Computed values

r2SCAN predicts that B3BaC3Gd (Cmce, #64) has a unit cell volume (64 atoms) of 919.0 Å³.
PBEsol gives ScIrCoGa (F-43m) a conventional cell volume of 222.3 Å³ and a number of formula units Z of 4.
r2SCAN gives Al3BaCu6Sr2 (P-3m1, #164) a volume of the conventional unit cell (Z = 1) of 260.9 Å³.
PBEsol predicts that AlNO2Zn2 (Cmc2_1, #36) has a unit-cell volume of 270.2 Å³, a number of atoms in the cell of 24 and a volume per atom of 11.26 Å³.
PET-MAD-S 1.6 (machine-learned potential) gives fluorite-type Al2Cu a cell volume V (Z = 4) of 191.3 Å³.
r2SCAN+rVV10 predicts that ZnInTe (P3m1) has a conventional cell volume of 432.8 Å³, a number of formula units Z of 5 and a volume per atom of 28.85 Å³.
r2SCAN gives AsFe2Te3 (Pm, #6) a cell volume of 121.9 Å³, a number of atoms in the cell of 6 and a volume per atom of 20.32 Å³.
SOGGA11 predicts that CdHgSTe (Cm) has a unit cell volume of 533.0 Å³, a number of formula units Z of 4 and a volume per atom of 33.31 Å³.
r2SCAN gives PtCo3Ni (Cm) a unit cell volume of 119.3 Å³, a number of atoms in the cell of 10 and a volume per atom of 11.93 Å³.
HSE06 predicts that GeNO2Y (Imma, #74) has a unit-cell volume of 213.0 Å³ and a number of formula units Z of 4.
r2SCAN+rVV10 gives CI3Th (C2/m, #12) a volume of the unit cell of 686.2 Å³ and a number of atoms in the cell of 20.
r2SCAN predicts that antifluorite Li2Se has a conventional cell volume of 214.4 Å³ and a number of formula units Z of 4.
r2SCAN+rVV10 predicts that tetrarooseveltite (AsBiO4) has a volume of the conventional unit cell of 300.7 Å³, a number of atoms in the cell of 24 and a volume per atom of 12.53 Å³.
r2SCAN gives CoIrP (Pnma, #62) a unit-cell volume (Z = 4) of 155.4 Å³.
PET-MAD-S 1.6 (machine-learned potential) gives AgTaO3 (R-3c) a unit cell volume (hexagonal axes) of 361.1 Å³, a number of formula units Z of 6 and a volume per atom of 12.04 Å³.
PBEsol gives Nb2Ta9 (C2/m, #12) a unit cell volume (22 atoms) of 388.4 Å³.
r2SCAN predicts that BIn3N4 (P-43m, #215) has a volume of the conventional unit cell (8 atoms) of 99.97 Å³.
rVV10 gives S (P3221) (remark: doubtful: it relaxed to a cell whose proportions differ from the given one's by over 8%) a cell volume V of 72.60 Å³ and a number of atoms in the cell of 3.
SevenNet-0+D3(BJ) (machine-learned potential) gives BiCa2O6Sb (C2/m, #12) a unit cell volume (Z = 2) of 280.9 Å³.
PBEsol predicts that cubic CTa has a conventional cell volume (8 atoms) of 87.72 Å³.
PBEsol gives Ge3SSe3Sn (Cm, #8) a unit-cell volume of 358.2 Å³ and a number of atoms in the cell of 16.
r2SCAN+D3(BJ) predicts that AuLiSb (P4_222, #93) has a conventional cell volume of 263.1 Å³ and a number of atoms in the cell of 12.
PBE+D3(BJ) gives Mo3NbSe8 (Pmm2, #25) a volume of the unit cell of 238.8 Å³, a number of formula units Z of 1 and a volume per atom of 19.90 Å³.
SevenNet-l3i5 (machine-learned potential) predicts that Cu3NiTe4 (P-43m) has a unit cell volume (8 atoms) of 186.6 Å³.
HSE06+D3 predicts that C10H7P3 (P-1, #2) has a unit cell volume of 520.4 Å³ and a number of formula units Z of 2.
PET-OMat-S (machine-learned potential) predicts that Lu6O12Ta (R-3, #148) has a unit-cell volume (hexagonal axes) of 732.1 Å³ and a number of formula units Z of 3.
LDA predicts that In3AlSb4 (I-42m) has a volume of the conventional unit cell of 517.5 Å³ and a number of formula units Z of 2.
PBE predicts that Bi2CdMg2 (P-3m1, #164) has a unit cell volume of 149.6 Å³, a number of formula units Z of 1 and a volume per atom of 29.92 Å³.
PBE gives brunogeierite (Fe2GeO4) a volume of the conventional unit cell of 603.1 Å³, a number of formula units Z of 8 and a volume per atom of 10.77 Å³.
r2SCANh predicts that CdMg4O5 (P2_1/m, #11) has a cell volume V of 237.2 Å³, a number of formula units Z of 2 and a volume per atom of 11.86 Å³.
r2SCAN predicts that Mn4P2Zr (P4_2/mnm, #136) has a cell volume of 184.7 Å³ and a number of formula units Z of 2.
r2SCAN gives AlRe2W (Fm-3m, #225) a unit-cell volume (Z = 4) of 236.5 Å³.